r2SCAN+rVV10 run on Zr5ZnSb2 (C2) finished: volume of the unit cell = 678.7 Å³, number of formula units Z = 4
DFT (PBEsol) run on monoclinic Ag2CuAl3 (No. 6) finished: volume of the unit cell (Z = 1) = 91.72 Å³
r2SCAN+D4 run on triclinic LiCd2Te2F13 (No. 1) finished: volume of the unit cell = 262.1 Å³, number of formula units Z = 1
DFT (r2SCAN) run on tetragonal Y5As4Se (No. 87) finished: volume of the unit cell (20 atoms) = 490.4 Å³
DFT (r2SCAN) run on triclinic In6Te4SeS3 (No. 1) finished: volume of the unit cell = 381.4 Å³, number of formula units Z = 1
DFT (LDA) run on tetragonal LaCu2P2 (No. 139) finished: volume of the unit cell (10 atoms) = 160.3 Å³
DFT (LDA) run on FeSi-type RuSi (P213) finished: volume of the unit cell (Z = 4) = 102.0 Å³, volume per atom = 12.75 Å³
PET-OMat-S (machine-learned potential) run on GaZn2Ge (R3m) finished: volume of the unit cell (hexagonal axes, Z = 3) = 225.7 Å³